First-principles data

Task: estimate the DD-RSH-CAM result for the potassium gold sulfide KAuS (Cmcm).
Answer: calculated smallest direct gap 4.099 eV